Simulation summary

## LaInF₆ in Fm3̄m, cubic
PET-MAD-S 1.6 (machine-learned potential) results
conventional cell volume (Z = 4): 687.8 Å³

## cubic perovskite RbSnI₃
SevenNet-0 (machine-learned potential) results
conventional cell volume (Z = 1): 243.5 Å³
volume per atom: 48.70 Å³

## Tl₂Np₂HfS₆ in C2/m, monoclinic
r²SCAN+rVV10 results
conventional cell volume (Z = 2): 604.1 Å³

## W in Im-3m
DFT (LDA) results
conventional cell volume (2 atoms): 30.81 Å³